First-principles data

At the r²SCAN+U level, Cl8 Na1 Np2 [C2/m] shows an energy above the convex hull of 48 meV/atom and a theoretical density of 3.97 g/cm^3. At the r²SCAN+rVV10 level, Cs1 Lu1 Se2 [P63/mmc] shows an energy above the convex hull of 0.0 meV/atom, a cohesive energy per atom of 4.67 eV per atom and a theoretical density of 6.34 g/cm^3. At the r²SCAN+rVV10 level, C2H5Cl3O [Pca21] shows an energy above the convex hull of 239 meV/atom, a cohesive energy per atom of 3.51 eV per atom and a theoretical density of 1.68 g/cm^3. At the r2SCAN level, Ba1 Ca2 F6 [C2/m] shows an energy above the convex hull of 98 meV/atom, a cohesive energy per atom of 5.40 eV per atom and a theoretical density of 3.18 g/cm^3.